Calculated properties

r²SCAN predicts that triclinic Sb5Al3P4As4 (P1) (remark: doubtful: it relaxed to a cell whose proportions differ from the given one's by over 8%) has a unit-cell volume of 423.1 Å³ and a number of atoms in the cell of 16.